[sX-LDA] Ba2ZnSeO6 [Fm-3m]: volume of the conventional unit cell = 475.1 Å³, number of atoms in the cell = 40
[r2SCAN] K2Ca2Si2O7 [P-31m]: volume of the conventional unit cell (13 atoms) = 174.7 Å³
[rev-vdW-DF2] In2GaSb3 [Imm2]: cell volume = 411.9 Å³, number of atoms in the cell = 12
[r²SCAN+rVV10] wurtzite AlSb [P6₃mc]: cell volume V = 116.8 Å³, number of formula units Z = 2